Simulation summary

Compound; Symmetry; Theory; Remark; Result
Sr₃Hf₂SnO₉; P4/mmm; DFT-PBEsol; -; "volume of the conventional unit cell (15 atoms) 204.6 Å³; volume per atom 13.64 Å³"
potassium hexafluoropalladate(IV) (K₂PdF₆); P3̄m1; r²SCAN+D3(BJ); -; "volume of the unit cell 127.5 Å³; number of atoms in the cell 9"
Si3Ge3N8; C2; DFT (LDA); -; "unit cell volume 283.7 Å³; number of formula units Z 2"
Ba₄Al₆O₁₂Te; I4̄3m; DFT-r2SCAN; -; "conventional cell volume 885.8 Å³; number of formula units Z 2"
La₂CuZn; Pmm2; DFT-PBEsol; -; "unit cell volume 92.34 Å³; number of atoms in the cell 4; volume per atom 23.08 Å³"
MnFe₂Ni; P4/mmm; DFT (LDA); doubtful; unit cell volume (Z = 1) 39.97 Å³
Hf2ZrTiN4; Pmm2; MACE-MPA-0 (machine-learned potential); -; unit cell volume (8 atoms) 91.09 Å³
KMn₄AsS₃; Amm2; DFT-r2SCAN; -; "cell volume 456.5 Å³; number of formula units Z 2"
NbMo₃S₈; P6̄m2; PBE+D3(BJ); -; "unit cell volume (Z = 1) 210.7 Å³; volume per atom 17.56 Å³"
Pr2O3; P-3m1; DFT-PBEsol; -; "conventional cell volume 72.50 Å³; number of formula units Z 1"
ordered Sc₀.₈In₀.₁Ga₀.₁N; P1̄; DFT-PBE; -; unit cell volume (20 atoms) 230.8 Å³
ZnCd3Sn2O8; Pm; DFT-PBEsol; -; cell volume V (14 atoms) 170.7 Å³
Fe4CoPd3B4; Amm2; PET-OMat-S (machine-learned potential); -; cell volume (Z = 2) 247.3 Å³
HfMoN₂; P6̄; PET-OMat-S (machine-learned potential); -; "unit cell volume 139.5 Å³; number of formula units Z 3"
InTaS₂; P6₃/mmc; r²SCAN+rVV10; -; "unit-cell volume 160.6 Å³; number of atoms in the cell 8"
Sc2PbS4; R-3m; BEEF-vdW; -; volume of the unit cell (hexagonal axes, 21 atoms) 590.5 Å³
ordered Si₀.₂₅Ge₀.₇₅C; Pm3̄m; GFN1-xTB (tight binding); -; unit cell volume (8 atoms) 81.51 Å³
BaCa₆; R3̄; DFT-r2SCAN; -; "conventional cell volume (hexagonal axes) 957.9 Å³; number of formula units Z 3; volume per atom 45.61 Å³"
α-lithium zinc orthophosphate; -; PBE0; -; "unit-cell volume (Z = 32) 2719 Å³; volume per atom 12.14 Å³"
half-Heusler TiPtGe; -; r²SCAN0; -; unit cell volume (12 atoms) 206.2 Å³
Cs₆BiSbTe₆; R3m; DFT-PBEsol; -; "volume of the conventional unit cell (hexagonal axes) 1924 Å³; number of atoms in the cell 42"
LiMgPtIn; F4̄3m; r²SCAN+rVV10; -; "volume of the unit cell 265.1 Å³; number of atoms in the cell 16; volume per atom 16.57 Å³"
hexagonal gallium(II) telluride; P6₃/mmc; HSE06+D3; -; "cell volume 230.4 Å³; number of atoms in the cell 8"
RuReO4; I41md; DFT-r2SCAN; -; volume of the conventional unit cell (Z = 4) 257.0 Å³